RbCu2TaS4 (space group #57) by DFT (r2SCAN) → magnetic moment 0.00 μB per formula unit
K2LiCrI6 (space group #164) by r2SCAN+rVV10 → magnetic moment 0.00 μB per formula unit
TiVS3Se (space group #8) by HSE03 (remark: another spin order may be lower) → magnetic moment 1.18 μB per formula unit
CdMn2SnO6 (space group R3) by DFT-LDA → magnetic moment 8.0 μB per formula unit
CuSiO3 (space group Cmcm) by r2SCAN+U → magnetic moment 0.00 μB per formula unit
Tm2In (space group #194) by hybrid DFT (HSE06) (remark: doubtful: the cells may be in different spin or electronic states, so their differences needn't come from the stated change) → magnetic moment 3.01 μB per formula unit
K5Np2F12 (space group #2) by r2SCAN+U → magnetic moment 7.00 μB per formula unit
Cu2ZrRuO6 (space group #73) by r2SCAN+U → magnetic moment 0.00 μB per formula unit
Ac2MnFeO6 (space group P-1) by hybrid DFT (HSE06) → magnetic moment 0.00 μB per formula unit
Bi2Fe4O9 (space group #55) by r2SCAN+U → magnetic moment 0.00 μB per formula unit
Co3Ni (space group Pmmn) by DFT (r2SCAN) → magnetic moment 5.95 μB per formula unit
PbMn19O20 (space group #1) by r2SCAN+U → magnetic moment 5.00 μB per formula unit